With r2SCAN+rVV10, we obtain for SnTaS4 (C2/m) a ⟨ε_2^inter⟩ (800–2500 nm) of 6.3.
Calculations on Hf2MnCo (P4/mmm) with r²SCAN yield a ΔE_f of -0.21 eV atom⁻¹.
Calculations on CsTlNpBr6 (P-31c) with r2SCAN+U yield an occupation n_5p per Cs atom of 6.0, an occupied Cs 5p band center relative to the valence band maximum of -6.77 eV, an occupation n_6s per Tl atom of 2.0, an occupied Tl 6s band center relative to the valence band maximum of -3.54 eV, an occupation n_6p per Tl atom of 0.7 and an occupation n_6d per Np atom of 2.2.
Calculations on DyPtF7 (P21/c) with r²SCAN yield an occupation n_5d per Dy atom of 0.9, an occupied Dy 5d band center relative to the valence band maximum of -4.02 eV, an occupation n_5d per Pt atom of 7.3, an occupied Pt 5d band center relative to the valence band maximum of -3.22 eV, an occupation n_2p per F atom of 5.5 and an occupied F 2p band center relative to the valence band maximum of -3.36 eV.